First-principles data

PET-MAD-S 1.6 (machine-learned potential) gives ZnCdGePbAs4 in C2, no. 5 a cell volume of 414.9 Å³ and a number of formula units Z of 2. PET-MAD-S 1.6 (machine-learned potential) predicts that LaRu3Si2 in P6/mmm, no. 191 has a volume of the conventional unit cell (Z = 1) of 100.0 Å³ and a volume per atom of 16.67 Å³. DFT (r2SCAN) predicts that CaAgBi in F-43m, no. 216 has a volume of the conventional unit cell of 333.5 Å³, a number of formula units Z of 4 and a volume per atom of 27.79 Å³. DFT (PBEsol) predicts that Ta4VN5 in I4/m has a unit cell volume (20 atoms) of 203.9 Å³. DFT (r2SCAN) predicts that Mn2FeCl6 in Pnnm, no. 58 has a volume of the conventional unit cell of 388.1 Å³ and a number of atoms in the cell of 18. DFT (r2SCAN) predicts that Hf2Mn3Si in P6_3/mmc, no. 194 has a unit cell volume (Z = 2) of 180.6 Å³. PET-MAD-S 1.6 (machine-learned potential) predicts that tetragonal SrTiO3 in I4/mcm has a cell volume V of 238.2 Å³ and a number of formula units Z of 4. DFT (PBEsol) gives Sc4In3N7 in Immm, no. 71 a unit cell volume of 329.2 Å³, a number of formula units Z of 2 and a volume per atom of 11.76 Å³. PET-MAD-S 1.6 (machine-learned potential) gives KAgSiF6 in F-43m, no. 216 a unit-cell volume (36 atoms) of 553.3 Å³. DFT (PBEsol) gives Li2NiBr5 in Cm a conventional cell volume (16 atoms) of 391.3 Å³ and a volume per atom of 24.46 Å³. DFT (r2SCAN) predicts that Ba2OsH6 in Fm-3m, no. 225 has a unit cell volume of 523.0 Å³ and a number of formula units Z of 4. hybrid DFT (HSE06) predicts that Sr2H3Br in P-3m1, no. 164 has a unit cell volume (Z = 1) of 108.8 Å³. r2SCAN+U gives CrHf2O6 in P-1, no. 2 a volume of the conventional unit cell (Z = 1) of 95.49 Å³ and a volume per atom of 10.61 Å³. DFT (PBEsol) gives VWTaC3 in P3m1, no. 156 a conventional cell volume (6 atoms) of 60.03 Å³. DFT (PBEsol) gives Ga7AlN2Sb6 in R3m, no. 160 a unit cell volume (hexagonal axes) of 1160 Å³ and a number of formula units Z of 3. DFT (PBE) gives Pd9In in I4/mmm, no. 139 a volume of the conventional unit cell (20 atoms) of 328.4 Å³. DFT (r2SCAN) predicts that Mg4SiS6 in Cc, no. 9 has a unit cell volume (Z = 4) of 949.5 Å³. hybrid DFT (HSE06) gives La4PtNi2Pd in Pmm2, no. 25 a unit cell volume (Z = 1) of 195.3 Å³. DFT (LDA) predicts that CuCdZn4O6 in R3, no. 146 has a unit cell volume (hexagonal axes, Z = 3) of 430.0 Å³ and a volume per atom of 11.94 Å³. DFT (PBEsol) predicts that Cu5Si in Cmmm has a unit-cell volume (12 atoms) of 137.3 Å³. DFT (PBEsol) gives CoPt8 in I4/mmm, no. 139 a volume of the conventional unit cell (Z = 2) of 263.3 Å³ and a volume per atom of 14.63 Å³. DFT (r2SCAN) predicts that Ta3VN4 in P-6m2, no. 187 has a unit cell volume (8 atoms) of 82.13 Å³ and a volume per atom of 10.27 Å³. r2SCAN+D4 gives BiCuSeCl2 in Pnma, no. 62 a volume of the conventional unit cell of 461.6 Å³ and a number of atoms in the cell of 20. r2SCAN+U predicts that LiNiNbO4 in C2/m, no. 12 has a unit cell volume (Z = 4) of 317.2 Å³. DFT (PBEsol) predicts that AgScSeS in R3m has a conventional cell volume (hexagonal axes, 12 atoms) of 236.9 Å³. DFT (PBEsol) predicts that cubic barium titanate in Pm-3m, no. 221 has a unit cell volume of 62.56 Å³ and a number of formula units Z of 1. r2SCAN+rVV10 gives SnNBr in R-3m, no. 166 a unit cell volume (hexagonal axes) of 338.2 Å³ and a number of formula units Z of 6. PET-OMat-S (machine-learned potential) predicts that Mg3La3NiPd2 in P-62m, no. 189 has a volume of the unit cell (9 atoms) of 212.5 Å³ and a volume per atom of 23.61 Å³. PET-OMat-S (machine-learned potential) gives Co2Al3 in I4/mmm, no. 139 a volume of the conventional unit cell (Z = 2) of 124.3 Å³ and a volume per atom of 12.43 Å³. DFT (r2SCAN) predicts that CaPbZr2O6 in I-42m has a unit-cell volume of 272.2 Å³ and a number of formula units Z of 2. DFT (PBEsol) gives GaInO3 in P6_3/mmc, no. 194 a unit cell volume of 117.5 Å³ and a number of formula units Z of 2. r2SCAN+rVV10 gives Ca2Ni3 in P-3m1, no. 164 a volume of the conventional unit cell (Z = 1) of 109.8 Å³ and a volume per atom of 21.95 Å³.